First-principles data

r²SCAN+U run on NaCrPO4 (Fdd2) finished: unit cell volume = 640.6 Å³, number of formula units Z = 8
r²SCAN+D3(BJ) run on ZrGe (Pnma) finished: cell volume V = 148.1 Å³, number of atoms in the cell = 8
r2SCAN run on Na3BN2 (P2_1/c) finished: unit cell volume (24 atoms) = 326.2 Å³
r²SCAN+rVV10 run on O1-NiO2 (P-3m1) finished: unit cell volume (3 atoms) = 28.84 Å³
r2SCAN run on Ba3NTe (Cmcm) finished: unit-cell volume = 2110 Å³, number of formula units Z = 12
PBE+D3(BJ) run on SnGeBiSb3Te8 (Cm) finished: unit cell volume = 878.2 Å³, number of atoms in the cell = 28, volume per atom = 31.36 Å³
r²SCAN+U run on NaV(AsO4)(CO3) (P2_1) finished: cell volume (Z = 2) = 304.7 Å³
r2SCAN run on Ca6ZnMnZr8O24 (R3) finished: cell volume V (hexagonal axes, 120 atoms) = 1586 Å³, volume per atom = 13.22 Å³